Compound; Symmetry; Method; Net moment [μB/formula unit]
Ti2PSe2; R-3m; PBEsol; 0.00
Ca5Co3Si4O16; P-1; r²SCAN+U; 9.00